First-principles data

## AgHg<sub>2</sub>InTe<sub>4</sub> (silver mercury indium telluride) [I-42m, #121]
PET-OMat-S+D3(BJ) (machine-learned potential) results
lowest optical phonon at the zone centre (negative if imaginary): 21.38 cm⁻¹

## gamma-Zn3(PO4)2 [P21/c]
HSE06 results
theoretical band gap: 5.67 eV

## Fe<sub>4</sub>Ir<sub>2</sub>InSi (iron iridium indium silicide) [P-4m2, #115]
r²SCAN + SOC results
magnetic anisotropy constant: 2.87 MJ/m³
magnetic anisotropy energy: 0.48 meV per magnetic atom
magnetic anisotropy field: 5.8 T
magnetic hardness parameter: 1.53
bound on the energy product: 306 kJ/m³
spin magnetisation: 1.24 T

## Ti-Rh compound Ti<sub>2</sub>Rh [I4/mmm, #139], (100) plane strained biaxially by +1%
PBEsol results
lowest optical phonon at the zone centre (negative if imaginary): 172.3 cm⁻¹

## Nb-W-Mo compound NbWMo<sub>2</sub> [P4/mmm, #123], neutral H interstitial defect, relative to the pure elements, supercell of 32 atoms
HSE06 results
remark: doubtful: it includes the strain energy of another functional's geometry
formation energy: 0.12 eV

## Tl<sub>3</sub>AsS<sub>3</sub> [P2<sub>1</sub>3, #198], (110) surface plane
r²SCAN+rVV10 results
surface energy: 0.33 J/m²

## LiBiO<sub>2</sub> (lithium bismuth oxide) [C2/c, #15]
PBEsol results
lowest optical phonon at the zone centre (negative if imaginary): 77.83 cm⁻¹
mean lattice thermal conductivity at 300 K: 3.137 W/(m K)
mean lattice thermal conductivity at 300 K with a single isotope of each element: 3.145 W/(m K)

## cubic CsF(100)/tetragonal SnO<sub>2</sub>(100) heterostructure
r²SCAN+rVV10 with HSE06 band edges results
valence offset (film less substrate): 2.07 eV
conduction offset (film less substrate): 6.57 eV

## Ca2Pd3Ag14 [R-3m], (01-12) surface
r2SCAN results
work function: 4.01 eV

## Ba<sub>2</sub>EuO<sub>3</sub>Br [P4/nmm, #129]
r2SCAN results
site moments (Eu): 5.89 μB

## TiNiSi<sub>2</sub> (titanium nickel silicide) [P4/mmm, #123]
WC results
density of states within about 0.2 eV of the Fermi level: 0.485 states/eV per atom
mean Fermi velocity: 4.142 10⁵ m/s

## Sr<sub>2</sub>AlTiS<sub>5</sub> (strontium aluminum titanium sulfide) [Cmc2<sub>1</sub>, #36]
r2SCAN results
mean electron effective mass: 21.00 electron masses

## Y<sub>2</sub>SnTe (yttrium tin telluride) [I4<sub>1</sub>/amd, #141]
r²SCAN+rVV10 results
shear modulus: 36.9 GPa
Young's modulus: 92.0 GPa
Poisson ratio: 0.25
density: 5.94 g/cm³
hydrostatic bulk modulus: 60.4 GPa
universal anisotropy index: 1.4

## Ta2V3Co [R-3m]
r2SCAN results
field gradient Vzz (Ta): -6.37 ×10²¹ V/m²
field gradient's asymmetry (Ta): 0.00
quadrupole coupling size (Ta): 488 MHz
highest NQR line (Ta): 105 MHz
field gradient Vzz (V): -1.61 ×10²¹ V/m²
field gradient's asymmetry (V): 0.61

## BOS [P1, #1], (01-1) surface plane, top layer O, then O and 2 B, from the bulk band edges
r²SCAN+rVV10 results
surface ionization energy: 5.90 eV

## Mg-Zr compound Mg<sub>3</sub>Zr<sub>4</sub> [P6<sub>3</sub>/m, #176]
HSE06 results
remark: doubtful: it includes the strain energy of another functional's geometry
formation energy: 0.04 eV per atom

## Y<sub>3</sub>PdAl<sub>3</sub>Ge<sub>2</sub> (yttrium palladium aluminum germanide) [P-62m, #189]
r2SCAN results
unscreened plasma energy of free electrons: 3.08 eV
least unscreened plasma energy over polarisations: 2.66 eV
lowest plasmon: 15.01 eV
sunlight absorbed by an opaque piece: 48 %
daylight through a 10 nm film: 23 %
width of hyperbolic range: 0.00 eV

## Ni-Al compound NiAl<sub>2</sub> [I4/mcm, #140]
r2SCAN results
reflectance (450 nm): 47 %
reflectance (550 nm): 56 %
reflectance (633 nm): 71 %
reflectance (650 nm): 72 %

## tetragonal BaTiO<sub>3</sub>(100)/cubic ScPtSb(100) heterostructure
r²SCAN+rVV10 with HSE06 band edges results
valence offset (film less substrate): -3.71 eV
conduction offset (film less substrate): -1.20 eV

## NaLiHgTe<sub>2</sub> (sodium lithium mercury telluride) [C2/m, #12]
r²SCAN+rVV10 results
mean Bader charge (Na): 0.86 e
mean Bader charge (Li): 0.88 e
mean Bader charge (Hg): 0.08 e
mean Bader charge (Te): -0.91 e

## Ca<sub>3</sub>CoNb<sub>2</sub>O<sub>9</sub> (calcium cobalt niobium oxide) [P2<sub>1</sub>/c, #14]
r²SCAN+U and HSE06 results
electronic permittivity: 4.38
ionic permittivity: 24.7
refractive index: 2.09
birefringence: 0.022
reflectance below the gap: 0.125
electronic polarisability: 22.7 Å³ per formula unit

## La<sub>3</sub>BiO<sub>2</sub> (lanthanum bismuth oxide) [I4/mmm, #139], (110) surface plane
r2SCAN results
surface energy: 0.69 J/m²

## CaPS<sub>2</sub>Br [C2/m, #12]
PET-MAD-S 1.6+D3(BJ) (machine-learned potential) results
lowest optical phonon at the zone centre (negative if imaginary): -109.3 cm⁻¹

## KTlFeBr<sub>5</sub> (potassium thallium iron bromide) [C2/c, #15]
r²SCAN+U+rVV10 results
mean electron effective mass: 27.00 electron masses

## hexagonal La<sub>2</sub>O<sub>3</sub> [P-3m1, #164]
r²SCAN shifted to the HSE06 gap results
refractive index at long wavelengths: 2.04
electronic permittivity: 4.15
refractive index at 589 nm: 2.08
birefringence at long wavelengths: 0.025
birefringence at 589 nm: 0.026
Abbe number: 38
measured: refractive index = 1.89 (at 2000 nm), electronic permittivity = 4 (refractive index squared)

## C40 CrSi2 [P6222], +2% uniaxial strain along [11-20]
HSE06 results
theoretical smallest direct gap: 1.589 eV
energy relative to the unstrained cell: 5.649 meV/atom
uniaxial stress, positive in tension: 7.964 GPa
measured: unstrained CrSi2 (P6222): smallest direct gap = 0.67 eV (optical absorption)

## MoO3 [P63/m], Ta on Mo's site
r²SCAN with HSE06 band edges results
emission width at 300 K (electron capture at charge 0): 0.78 eV

## SrCaFe(PO<sub>4</sub>)<sub>2</sub> [P-1, #2]
HSE06 results
sizes of the largest moments within atomic spheres (Fe): 3.39 μB

## δ-AuSn, uniaxially strained by +1% along [11-20], zero transverse strain
HSE06 results
theoretical band gap: 0.00 eV
measured: unstrained AuSn (B8_1, P63/mmc): band gap = 0 eV (a metal, no gap)

## NiSiF6 [R-3], at 300 K
r²SCAN+U results
frequency below which heat is carried in 100 nm grains (50%): 85 cm-1
frequency below which heat is carried in 100 nm grains (90%): 182 cm-1

## wolframite-type MgMoO<sub>4</sub>, Si substitutional on O (next to 1 Mg and 2 Mo), 1 out of 16
r2SCAN results
remark: doubtful: two programs disagree under PBEsol
largest spin moment on one atom: 0.446 μB

## Pt<sub>2</sub>IrO<sub>6</sub> (platinum iridium oxide) [C2/m, #12], at a temperature of 300 K
r²SCAN+rVV10 results
lattice thermal conductivity within one 100 nm grain (a): 36 W/(m K)
lattice thermal conductivity within one 100 nm grain (b): 65 W/(m K)
lattice thermal conductivity within one 100 nm grain (c): 29 W/(m K)